Calculated properties

We ran DFT-r2SCAN on Ca3MgS3O (Amm2) and found that its volume of the conventional unit cell (Z = 2) is 335.8 Å³.
We ran DFT-r2SCAN on SrLa2Mn3Sn3 (P4/nmm) and found that its volume of the conventional unit cell (Z = 2) is 485.8 Å³.